DFT results

[Boltzmann equation in the hybrid HSE06, with Hg's mass set to 65.4] mercury zinc selenide HgZn2Se3 (Cc), temperature: 300, mass of: Hg, mass: 65.4: relative coherence contribution to the lattice thermal conductivity at 300 K (BTE, HSE06, mass of one element modified) = 4.23 %, relative contribution of four-phonon processes to the scattering of heat-carrying modes at 300 K, from the HSE06 Boltzmann transport equation with the atomic mass of one element modified = 22.5 %, κL-weighted median phonon MFP at 300 K (HSE06 BTE, one element's atomic mass modified) = 106.2 nm, lattice thermal conductivity along the a axis at 300 K from the Boltzmann transport equation using HSE06, with the mass of one element altered = 4.85 W m-1 K-1, lattice thermal conductivity along the b axis at 300 K from the Boltzmann transport equation in HSE06 with the atomic mass of one element changed = 4.38 W m-1 K-1, lattice thermal conductivity along the c axis at 300 K (BTE, HSE06) with the atomic mass of one element altered = 4.70 W m-1 K-1
[Boltzmann equation in the hybrid HSE06, with Na's mass set to 133] sodium copper oxide NaCu3O2 (Ibam), temperature: 300, mass of: Na, mass: 133.0: relative coherence contribution to the lattice thermal conductivity at 300 K (BTE, HSE06, mass of one element modified) = 5.13 %, relative contribution of four-phonon processes to the scattering of heat-carrying modes at 300 K, from the HSE06 Boltzmann transport equation with the atomic mass of one element modified = 11.3 %, κL-weighted median phonon MFP at 300 K (HSE06 BTE, one element's atomic mass modified) = 20.2 nm, lattice thermal conductivity along the a axis at 300 K from the Boltzmann transport equation using HSE06, with the mass of one element altered = 3.15 W m-1 K-1, lattice thermal conductivity along the b axis at 300 K from the Boltzmann transport equation in HSE06 with the atomic mass of one element changed = 4.96 W m-1 K-1, lattice thermal conductivity along the c axis at 300 K (BTE, HSE06) with the atomic mass of one element altered = 4.69 W m-1 K-1